First-principles data

When Mo2WTa (C2/m, No. 12) is calculated with PBEsol, the Poisson's ratio (Hill average) is 0.307, the longitudinal speed of sound in a polycrystal is 5.472 km/s, the transverse speed of sound in a polycrystal is 2.886 km/s and the elastic Debye temperature is 382.0 K.